Simulation summary

tungsten aluminum boride MAB phase
functional: r²SCAN
cell volume V: 138.2 Å³
number of formula units Z: 4

rhombohedral Ca-Au-Al compound CaAu2Al in R-3m, #166
functional: WC
cell volume V (hexagonal axes, 12 atoms): 254.2 Å³